Computed values

| compound | symmetry | system | theory | result |
|---|---|---|---|---|
| pyrite-type CuSe2 | - | - | DFT-r2SCAN | superconducting gap Δ 0.31 meV; relative spread of the superconducting gap 28 %; London penetration length 66 nm; coherence length in the superconducting state 180 nm; electronic heat capacity coefficient renormalised by electron-phonon coupling 6.6 mJ/(K² mol of formula units); electronic density of states N(E_F) for both spin directions 0.58 per eV per atom |
| sulvanite-type TaCu3S4 | P-43m | (110) face, a half-occupied layer of Cu2S2 termination above CuTaS2, from the bulk band edges | DFT-HSE06 | CBM depth below vacuum 2.57 eV |
| Zn2AsI | I-42d | - | DFT-HSE06 | calculated E_gap 2.24 eV |
| Hf6PtBi2 | P-62m | - | DFT-r2SCAN | optical dielectric constant (real part, 633 nm) -0.24; imaginary part of the dielectric constant at a wavelength of 633 nm 23 |